Simulation summary

Ca4ScAg5 (P4/mmm, #123)
functional: r2SCAN
shortest Sc–Ag bond length: 2.95 Å
shortest Ca–Ag bond length: 3.16 Å

Cs3MgZn2F9 (P-3m1)
functional: r2SCAN
shortest Mg–F bond length: 2.08 Å
shortest Zn–F bond length: 2.11 Å
shortest Cs–F bond length: 2.96 Å

NaLaBe2H8 (P-3, #147)
functional: r2SCAN
shortest Be–H bond length: 1.41 Å
shortest Na–H bond length: 2.23 Å
shortest La–H bond length: 2.41 Å

Mg3Ag2Zn4 (C2/m, #12)
functional: r2SCAN
nearest-neighbour Zn–Zn distance: 2.49 Å
shortest Ag–Zn bond length: 2.63 Å
shortest Mg–Zn bond length: 2.75 Å
shortest Mg–Ag bond length: 2.84 Å

TlCrGe2Cl8 (P-3)
functional: r²SCAN+U+rVV10
shortest Ge–Cl bond length: 2.25 Å
shortest Cr–Cl bond length: 2.35 Å
shortest Tl–Cl bond length: 3.29 Å

double perovskite Sr2YbSbO6
functional: r2SCAN
shortest Sb–O bond length: 1.99 Å
shortest Yb–O bond length: 2.19 Å
shortest Sr–O bond length: 2.54 Å

Ba3AlO4F (Pnma, #62)
functional: r2SCAN
shortest Al–O bond length: 1.75 Å
shortest Ba–O bond length: 2.65 Å
shortest Ba–F bond length: 2.79 Å

VMnRuGa (P4mm, #99)
functional: r2SCAN
shortest V–Mn bond length: 2.59 Å
shortest Ru–Ga bond length: 2.60 Å

NaAg2Cl5 (Cmcm, #63)
functional: r²SCAN+rVV10
shortest Ag–Cl bond length: 2.43 Å
shortest Na–Cl bond length: 2.73 Å

NbRh6Ir2 (C2/m, #12)
functional: r2SCAN
shortest Rh–Ir bond length: 2.66 Å
shortest Nb–Rh bond length: 2.68 Å
nearest-neighbour Rh–Rh distance: 2.68 Å

Na3LiTh2Se6 (C2/m)
functional: r²SCAN+rVV10
shortest Th–Se bond length: 2.90 Å
shortest Li–Se bond length: 2.95 Å
shortest Na–Se bond length: 3.00 Å

Tl2SrSnCl6 (R3, #146)
functional: r²SCAN+rVV10
shortest Sn–Cl bond length: 2.75 Å
shortest Sr–Cl bond length: 2.86 Å
shortest Tl–Cl bond length: 3.14 Å

Sr3SbI3 (Pm-3m, #221)
functional: r²SCAN+rVV10
shortest Sr–I bond length: 3.32 Å
shortest Sr–Sb bond length: 3.32 Å

C12H8N4S4Zn (C2/c, #15)
functional: r²SCAN+rVV10
shortest C–H bond length: 1.08 Å
shortest C–N bond length: 1.18 Å
nearest-neighbour C–C distance: 1.38 Å
shortest C–S bond length: 1.60 Å
shortest Zn–N bond length: 1.91 Å

Ni2(O3)(SO4) (Pmn21, #31)
functional: r²SCAN+U
shortest S–O bond length: 1.45 Å
nearest-neighbour O–O distance: 1.46 Å
shortest Ni–O bond length: 1.97 Å

Pd12Au3Zn (P4/mmm, #123)
functional: r2SCAN
nearest-neighbour Pd–Pd distance: 2.71 Å
shortest Pd–Zn bond length: 2.71 Å
shortest Pd–Au bond length: 2.79 Å

Cs6Au2ClF3 (C2/m)
functional: r²SCAN+rVV10
shortest Cs–F bond length: 2.82 Å
nearest-neighbour Au–Au distance: 2.89 Å
shortest Cs–Cl bond length: 3.38 Å

La2PdPt3Ga4 (P-4m2)
functional: r2SCAN
shortest Pt–Ga bond length: 2.49 Å
shortest Pd–Ga bond length: 2.53 Å
shortest La–Pt bond length: 3.32 Å

Y4CuS2 (Cmcm, #63)
functional: r2SCAN
shortest Y–S bond length: 2.72 Å
shortest Y–Cu bond length: 2.85 Å

CaMg14Hf (P-6m2, #187)
functional: r2SCAN
shortest Mg–Hf bond length: 3.10 Å
nearest-neighbour Mg–Mg distance: 3.10 Å
shortest Ca–Mg bond length: 3.25 Å

Ni2Te3Se (C2/m)
functional: r²SCAN+rVV10
shortest Ni–Se bond length: 2.42 Å
shortest Ni–Te bond length: 2.55 Å

Y2NiPt (P21/m, #11)
functional: r2SCAN
nearest-neighbour Ni–Ni distance: 2.56 Å
shortest Y–Ni bond length: 2.82 Å
nearest-neighbour Pt–Pt distance: 2.85 Å

Ba2MgPd4Sb3 (P-4m2)
functional: r2SCAN
shortest Mg–Pd bond length: 2.71 Å
shortest Pd–Sb bond length: 2.71 Å
shortest Ba–Pd bond length: 3.53 Å

Mn2Co3Si (Cmmm, #65)
functional: r2SCAN
shortest Co–Si bond length: 2.38 Å
shortest Mn–Co bond length: 2.42 Å

Li2PbPaCl8 (P-1, #2)
functional: r²SCAN+rVV10
shortest Li–Cl bond length: 2.32 Å
shortest Pa–Cl bond length: 2.62 Å
shortest Pb–Cl bond length: 2.83 Å

YMg2Al (P4/mmm)
functional: r2SCAN
nearest-neighbour Mg–Mg distance: 3.11 Å
shortest Y–Al bond length: 3.11 Å

Sr3C3H2 (Cmcm, #63)
functional: r2SCAN
nearest-neighbour C–C distance: 1.33 Å
shortest Sr–H bond length: 2.55 Å

Mg2OSe (Pmmn, #59)
functional: r2SCAN
shortest Mg–O bond length: 2.04 Å
shortest Mg–Se bond length: 2.72 Å

KNaSO4 (P-3m1, #164)
functional: r2SCAN
shortest S–O bond length: 1.46 Å
shortest Na–O bond length: 2.36 Å
shortest K–O bond length: 2.51 Å

MgHfRhGa (F-43m, #216)
functional: r2SCAN
shortest Hf–Ga bond length: 2.79 Å
shortest Hf–Rh bond length: 2.79 Å
shortest Mg–Rh bond length: 2.79 Å

Zr4GeSb7 (Pm)
functional: r2SCAN
shortest Ge–Sb bond length: 2.79 Å
shortest Zr–Ge bond length: 2.87 Å
nearest-neighbour Sb–Sb distance: 2.92 Å
shortest Zr–Sb bond length: 2.96 Å

Sr2Ag5Zn4 (Fmmm, #69)
functional: r2SCAN
shortest Ag–Zn bond length: 2.59 Å
shortest Sr–Zn bond length: 3.32 Å